crystal	symmetry	case	functional	remark	result
Si4O7S2	C2	-	r2SCAN meta-GGA	-	atomic volume 16.5 Å³ per atom
BaMgGa3	No. 63	-	r2SCAN meta-GGA	-	Re εr at 633 nm wavelength 2.1; imaginary permittivity ε″ at 633 nm 18
Mg3Ti2O7	No. 36	-	r2SCAN meta-GGA	-	max. EO coefficient rij 28.9 pm/V; largest product of the cubed refractive index and the Pockels coefficient 298 pm/V; maximum electro-optic figure of merit n³r/ε (ε along the field) 7.68 pm/V
CaAgIn2	Cmcm	-	r2SCAN meta-GGA	-	density of states at the Fermi level 0.26 per eV per atom
Co3Ga2Ge2	No. 71	-	r2SCAN meta-GGA	-	unscreened free-carrier plasma energy ħω_p 4.82 eV; lowest unscreened intraband plasma energy over electric-field directions 3.25 eV; lowest plasmon energy 19.03 eV; solar energy absorption of an opaque layer 49 %; light transmittance τv of a 10 nm layer 31 %; width of the hyperbolic frequency range 0.00 eV
Ba5SnS6	C2/m	-	SCAN+rVV10	doubtful	CBM effective mass 0.46 m_0
Sc5Nb2O12	No. 12	-1.5% biaxial strain in the (100) plane, other dimensions held	r2SCAN meta-GGA	-	DOS within ~0.4 eV of EF 0.057 states/eV per atom; strain-induced change in total energy 6.606 meV/atom; mean in-plane normal stress in the tension-positive convention -6.394 GPa
SrRh2Ge	No. 63	-	r2SCAN meta-GGA	-	formation enthalpy -0.66 eV per atom